Computed values

compound	symmetry	case	method	remark	result	observed
Ti4Nb2Mo	P-1	-	r²SCAN	-	plasma frequency 3.78 eV; root-mean-square Fermi velocity 2.85 ×10⁵ m/s; bulk resistivity × electron mean free path 10.7 ×10⁻¹⁶ Ω m²; lowest plasma frequency ω_p 3.19 eV; maximum plasma energy ħω_p 4.17 eV; best-axis ρλ 8.69 ×10⁻¹⁶ Ω m²	-
film of Pd(111) on Ca2PI(10-14), coincidence cell 4	-	-	r²SCAN+rVV10	-	shortest nearest-neighbor distance across the interface 2.31 Å; interfacial dipole 2.21 eV	-
C6H8N2	No. 14	at 6 GPa	evGW0@r²SCAN	-	theoretical smallest direct gap 5.057 eV	-
barium calcium telluride (BaCa4Te5)	No. 12	-	r²SCAN+rVV10	-	ΔE_hull 26 meV/atom; E_coh per atom 4.30 eV atom⁻¹; density 4.55 g/cm^3; SOC-corrected formation energy -1.930 eV atom⁻¹	-
amorphous Al61Ti39 oxide	-	-	r²SCAN+rVV10	a learned potential made the glass	average Al Born effective charge Z* 3.08 e; average O Born effective charge Z* -2.17 e; average Ti Born effective charge Z* 4.62 e	-
Ba3ZnGa4	Pmmn	-	r²SCAN	-	formation enthalpy -0.5 eV atom⁻¹	-
cuspidine-type Gd4Ga2O9	-	-	r²SCAN and HSE06	-	vibrational frequency with the highest IR intensity 298 cm-1; maximum IR mode intensity 1026 km/mol; total infrared intensity 10947 km/mol; highest infrared-active longitudinal optical mode frequency 794 cm-1	-
CsLi2RhCl6	R-3	-	PBEsol	-	elastic modulus C33 28.53 GPa; elastic modulus C44 4.88 GPa; Hill-averaged Poisson ratio 0.286; longitudinal wave speed c_L in a polycrystal 3.129 km s⁻¹; S-wave velocity of the polycrystalline material 1.712 km s⁻¹; Debye temperature from elastic constants 190.6 K	-
lanthanum platinum antimonide (La6PtSb2)	No. 189	Mössbauer hyperfine parameters of 121Sb	r²SCAN+rVV10	-	isomeric shift of Sb referred to InSb 1.28 mm/s	-
Bi6TeO12	R-3	interstitial O, in the growth that favours it most	r²SCAN+rVV10 with HSE06 band edges	further charges may be stable	defect formation energy at mid-gap 0.36 eV	-
lithium chromium tin sulfide (LiCrSnS4)	No. 74	-	HSE06	-	theoretical E_gap 1.8 eV	-
Sr3CaIrO6	R-3c	-	HSE06	-	largest sphere-integrated Ir moment magnitude 0.51 Bohr magnetons	-
defect stannite HgIn2Te4	-	-	r²SCAN+rVV10	-	unit cell dimension a 6.217 Å; c-axis lattice parameter 12.663 Å	a = 6.186, c = 12.37 Å (defect stannite)
calcium cobalt titanium oxide (Ca2CoTiO6)	No. 14	-	r²SCAN+U	-	maximum spin moment within an atomic sphere 0.96 Bohr magnetons; energy of the most stable non-altermagnetic spin configuration with respect to the most stable altermagnetic one -0.9 meV per magnetic atom	-
As1 O3 Sr1	No. 8	-	r²SCAN shifted to the HSE06 gap	-	refractive index in the long-wavelength limit 1.76; ε_∞ 3.11; n at 589 nm 1.79; zero-frequency electronic birefringence Δn(0) 0.137; Δn(589 nm) 0.145; Abbe no. 36	-
potassium thioarsenite (K3AsS3)	No. 198	-	r²SCAN+rVV10	-	K 3p orbital occupancy per atom 6.0; occupied K 3p band center relative to the valence band maximum -13.01 eV; As 4s orbital occupancy per atom 1.7; occupied As 4s band center relative to the valence band maximum -10.18 eV; As 4p orbital occupancy per atom 2.9; S 3p orbital occupancy per atom 5.0	-